Computed values

Task: estimate the r2SCAN+SOC result for ZnSc<sub>2</sub>Se<sub>4</sub> [Fd-3m] (remark: The undoped crystal's own electrons and holes change the coefficient by 10 μV/K or more up to 10¹⁸ per cm³ at 600 K and up to 10¹⁹ at 900 K, and the second set's often at heavier doping and lower temperature too. Those values, of which some even have their sign reversed, hang on the gap, and on giving electrons and holes the same relaxation time. r2SCAN usually makes a gap too narrow. HSE06 gives these bands a gap of 0.85 eV).
Answer: Seebeck coefficient at zero doping and T = 300 K -238 μV K⁻¹, Seebeck coefficient at zero doping and T = 600 K -117 μV K⁻¹ and Seebeck coefficient at zero doping and T = 900 K -76 μV K⁻¹

Q: What does DFT (r2SCAN) give for the (100) surface plane of Fe<sub>6</sub>CoSi [P4/mmm] (remark: on the Fe3Co side of (100), nearest to Co and Fe)?
A: The ΔE‡_diss(NH<sub>3</sub>*, r²SCAN) is 1.01 eV, the energy barrier for dissociating gaseous NH<sub>3</sub> on the surface (r²SCAN) is 0.11 eV, the dissociative chemisorption energy of NH<sub>3</sub> with fragments on neighbouring sites at the r²SCAN level is -1.45 eV and the r2SCAN TS energy for NH<sub>3</sub> dissociation relative to the gas-phase molecule and clean surface is 0.111 eV.

Task: estimate the DFT (r2SCAN) result for SrRhCu2Ga4 [R-3m].
Answer: strontium electric field gradient (V<sub>zz</sub>) -0.86 ×10²¹ V/m², EFG asymmetry parameter η at the Sr site 0.00, abs(C<sub>Q</sub>) for Sr 6.36 MHz, maximum strontium nuclear quadrupole resonance (NQR) frequency 1.06 MHz, copper electric field gradient (V<sub>zz</sub>) -0.77 ×10²¹ V/m² and EFG asymmetry parameter η at the Cu site 0.00

Q: What does DFT (r2SCAN) give for Na<sub>2</sub>(OH)I [P2<sub>1</sub>/m]?
A: The m<sub>e</sub>* (DOS) is 0.34 m_0, the N<sub>C</sub> (300 K) is 5.1e+18 cm⁻³, the energy distance from the lowest conduction band to the next is 1.69 eV, the m<sub>h</sub> is 0.73 m_0, the m<sub>dh</sub>* is 2.3 m_0 and the effective density of states in the valence band at room temperature is 8.9e+19 cm⁻³.